DFT results

* perovskite SmCrO3: MS2 (remark: 4f moments left out) μ_spin(Cr) 2.29 Bohr magnetons